| crystal | space group | method | remark | result |
|---|---|---|---|---|
| Hf₃V₃C₅N | P4/mmm, no. 123 | HSE06 | doubtful | cell volume (12 atoms) 130.1 Å³ |
| Cd₂Zn₃S₂Te₃ | R3m, no. 160 | r2SCAN | - | cell volume (hexagonal axes) 818.0 Å³; number of formula units Z 3 |
| Zn2Ni3In | R-3m | PET-OMat-S (machine-learned potential) | - | cell volume (hexagonal axes, 18 atoms) 262.3 Å³; volume per atom 14.57 Å³ |
| Li₄MnN₅ | P3̄, no. 147 | PBE | - | cell volume (Z = 2) 266.2 Å³ |
| CaSi₇P₁₀ | P1, no. 1 | r2SCAN | - | cell volume 364.7 Å³; number of atoms in the cell 18 |
| HfTiN2Cl2 | P21/m | r2SCAN+rVV10 | - | cell volume 215.8 Å³; number of atoms in the cell 12 |
| HfZrNbN₃ | I4mm, no. 107 | r2SCAN | - | cell volume (12 atoms) 138.8 Å³ |
| HgZn5S6 | P3m1 | PBEsol | - | cell volume (12 atoms) 242.0 Å³; volume per atom 20.17 Å³ |
| RbSr₃ZnPAs₂ | Pmm2, no. 25 | r2SCAN | - | cell volume (8 atoms) 288.4 Å³ |
| ordered CdSi₀.₅Ge₀.₅O₃ | R3̄, no. 148 | PET-OMat-S (machine-learned potential) | - | cell volume (hexagonal axes) 304.8 Å³; number of atoms in the cell 30 |
| KOH (potassium hydroxide) | Cmc2₁, no. 36 | r2SCAN | - | cell volume 163.0 Å³; number of atoms in the cell 12 |
| Mo₃S₃Se₂Te | P3m1, no. 156 | GFN1-xTB (tight binding) | doubtful: it relaxed to a cell whose proportions differ from the given one's by over 8% | cell volume 167.1 Å³; number of atoms in the cell 9; volume per atom 18.57 Å³ |